Computed values

Compound; Space group; Functional; Result
Na2FeSO4F3; P21/m; r2SCAN+U; mean Fe spin moment together with the spin it induces in its surroundings 5 μB
CaPdIrO6; P-31c; r2SCAN meta-GGA; mean Ir spin moment together with the spin it induces in its surroundings 3 μB
RuRb4O4; I4/m; r2SCAN meta-GGA; mean Ru spin moment together with the spin it induces in its surroundings 2 μB
Mn2Pr2O3Se2; I4/mmm; r2SCAN meta-GGA; mean Mn spin moment together with the spin it induces in its surroundings 5 μB
AgNi2TeO6; P1; r2SCAN meta-GGA; mean Ag spin moment together with the spin it induces in its surroundings 0.82 μB
CrAg2CsCl8; P-1; r2SCAN+U+rVV10; "mean Ag spin moment together with the spin it induces in its surroundings 1 μB; mean Cr spin moment together with the spin it induces in its surroundings 3 μB"
Ca2FeIr3Si4; P-4m2; r2SCAN meta-GGA; mean Fe spin moment together with the spin it induces in its surroundings 1.61 μB
FeMnScC2; I-4m2; r2SCAN meta-GGA; "mean Mn spin moment together with the spin it induces in its surroundings 1.86 μB; mean Fe spin moment together with the spin it induces in its surroundings 0.81 μB"
Au2NiGeO4; P2/m; r2SCAN+U; mean Ni spin moment together with the spin it induces in its surroundings 2 μB
K3NaVCl6; R-3c; r2SCAN+U+rVV10; mean V spin moment together with the spin it induces in its surroundings 3 μB
VLiCl3; C2/m; r2SCAN+U; mean V spin moment together with the spin it induces in its surroundings 3 μB
CoMo3Zr2; R-3m; r2SCAN meta-GGA; mean Co spin moment together with the spin it induces in its surroundings 1.46 μB
O1-lithium titanium disulfide; -; r2SCAN meta-GGA; mean Ti spin moment together with the spin it induces in its surroundings 0.88 μB
EuZrS3; Pnma; r2SCAN+U; mean Eu spin moment together with the spin it induces in its surroundings 6.98 μB
CrBe2TlF8; R-3; r2SCAN+U; mean Cr spin moment together with the spin it induces in its surroundings 3 μB
gadolinium iridate; Fd-3m; r2SCAN meta-GGA; mean Gd spin moment together with the spin it induces in its surroundings 7.97 μB